Simulation summary

| Crystal | Space group | Case | Method | Remark | Highest power factor normalised by the relaxation time at 300 K [×10¹⁰ W/(m K² s)] | Highest power factor normalised by the relaxation time at 600 K [×10¹⁰ W/(m K² s)] | Highest power factor normalised by the relaxation time at 900 K [×10¹⁰ W/(m K² s)] |
|---|---|---|---|---|---|---|---|
| YbAuBi | P63mc | electrons | r2SCAN+SOC | The undoped crystal's own electrons and holes change the coefficient by 10 μV/K or more up to 10²¹ per cm³ at 300 K, up to 10²¹ at 600 K and up to 10²¹ at 900 K, and the second set's often at heavier doping and lower temperature too. Those values hang on the overlap, and on giving electrons and holes the same relaxation time. r2SCAN can close a real gap | 36 | 79 | 98 |